Formula; Space group; System; Functional; Remark; Result; measured
monoclinic ordered In0.25Al0.75P0.5Sb0.5; Cm, #8; -; DFT (PBEsol); doubtful; "mean electronic relative permittivity 11.37; long-wavelength refractive index (mean over directions) 3.372"; -
Cd2SnO4; Pbam; -; r²SCAN+D3(BJ); doubtful; "mean electronic relative permittivity 4.724; long-wavelength refractive index (mean over directions) 2.173"; -
PbSbO2Cl; Cmcm; -; r2SCAN meta-GGA; -; "mean electronic relative permittivity 5.184; long-wavelength refractive index (mean over directions) 2.277"; refractive index = 2.35 (nadorite, single crystal, at 671 nm, lithium light)
Ca2MgTe2S; Immm; -; DFT (PBEsol); -; "mean electronic relative permittivity 6.675; long-wavelength refractive index (mean over directions) 2.584"; -
orthorhombic Cs2PdTe2; Immm, #71; -; DFT (PBEsol); doubtful; "mean electronic relative permittivity 7.500; long-wavelength refractive index (mean over directions) 2.739"; -
tetragonal Al2Te4Se; I4/m, #87; -; r2SCAN meta-GGA; -; "mean electronic relative permittivity 11.17; long-wavelength refractive index (mean over directions) 3.342"; -
monoclinic Bi2InS4Cl; C2/m, #12; -; DFT (PBEsol); -; "mean electronic relative permittivity 11.05; long-wavelength refractive index (mean over directions) 3.324"; -
TeSeO4; C2221; -; r²SCAN+D3(BJ)-ATM; -; "mean electronic relative permittivity 4.931; long-wavelength refractive index (mean over directions) 2.221"; -
hexagonal RbIBr2; P63/mmc, #194; -; r2SCAN meta-GGA; -; "mean electronic relative permittivity 2.657; long-wavelength refractive index (mean over directions) 1.630; birefringence (extraordinary less ordinary index) 0.558"; -
tetragonal CsLiHgS2; I-4m2, #119; -; DFT (PBEsol); doubtful; "mean electronic relative permittivity 5.707; long-wavelength refractive index (mean over directions) 2.389"; -
rhombohedral Ti3Si4C7; R3m, #160; biaxial ε∥ = -1%, (10-10) plane; DFT (PBEsol); doubtful; "mean electronic relative permittivity 12.83; long-wavelength refractive index (mean over directions) 3.582"; -
Lu3O4Br; P4/mmm; -; r²SCAN+D4; -; "mean electronic relative permittivity 4.153; long-wavelength refractive index (mean over directions) 2.038; birefringence (extraordinary less ordinary index) -0.172"; -